Within DFT (r2SCAN), SrHf2O5 [P21] is found to have a unit cell volume of 880.6 Å³ and a number of atoms in the cell of 64.

Cs$_{2}$KLi$_{3}$O$_{12}$Se$_{3}$ [Imm2] was studied in DFT (r2SCAN), where its unit cell volume equals 797.4 Å³ and its number of atoms in the cell equals 42.

F$_{5}$FeHg [C2/c] was studied in PBE+U, where its cell volume equals 439.3 Å³ and its number of formula units Z equals 4.

B$_{8}$C$_{4}$LaY [I4/mmm] was studied in DFT (LDA), where its unit-cell volume equals 251.1 Å³, its number of formula units Z equals 2 and its volume per atom equals 8.967 Å³.